Calculated properties

* cubic Y4O [Pm-3m, #221]: optB88-vdW conventional cell volume (5 atoms) 119.4 Å³
* Ta5VCoSb [Pmm2]: r2SCAN+rVV10 unit cell volume (Z = 1) 133.9 Å³, volume per atom 16.74 Å³